tetragonal KAcSnPbSe4 [I-4m2, No. 119]
functional: TASK
hole mass (harmonic mean over directions): 0.145 m_e

CsLi2Sb [Amm2]
functional: WC
remark: doubtful
hole mass (harmonic mean over directions): 0.366 m_e

monoclinic AgZnSO4F [C2/c, No. 15]
functional: r2SCAN+D3(BJ)-ATM
remark: doubtful
hole mass (harmonic mean over directions): 6.468 m_e

orthorhombic PbI2 (lead iodide) [Pnma, No. 62]
functional: PBEsol
hole mass (harmonic mean over directions): 1.110 m_e
shear modulus (Hill average): 2.98 GPa
Young's modulus (Hill average): 8.10 GPa
Poisson's ratio (Hill average): 0.359
longitudinal speed of sound in a polycrystal: 1.519 km/s
experimental value: PbI2 (CdI2 type, P-3m1): shear modulus = 6.59 GPa (298 K, Hill average from single-crystal constants, Brillouin scattering), Poisson's ratio = 0.313 (298 K, Hill average from single-crystal constants, Brillouin scattering), longitudinal speed of sound = 1.975 km/s (298 K, Hill average from single-crystal constants, Brillouin scattering)

Sn4GeSe5 [I4]
functional: r2SCAN
hole mass (harmonic mean over directions): 0.237 m_e

α-PbO [P4/nmm], -2% uniaxial strain along [100]
functional: LDA
hole mass (harmonic mean over directions): 1.703 m_e
energy relative to the unstrained cell: 0.234 meV/atom
uniaxial stress, positive in tension: -0.198 GPa

monoclinic SnHf2SiO8 [C2/m, No. 12]
functional: MS-PBEl
hole mass (harmonic mean over directions): 1.917 m_e

hcp argon [P6_3/mmc, No. 194]
functional: r2SCAN+rVV10
remark: doubtful
hole mass (harmonic mean over directions): 2.638 m_e

triclinic C10H8N2O2Te [P-1, No. 2]
functional: optB88-vdW
remark: doubtful
hole mass (harmonic mean over directions): 1.929 m_e

trigonal CsCdBiBr6 [P312, No. 149]
functional: TM
remark: doubtful
hole mass (harmonic mean over directions): 5.646 m_e

rhombohedral HfSnPtSe6 [R3, No. 146]
functional: rVV10
remark: doubtful: the gap is so narrow that the bands may be inverted
hole mass (harmonic mean over directions): 0.337 m_e

Cs2AgBr [P4/mmm]
functional: LDA
hole mass (harmonic mean over directions): 0.390 m_e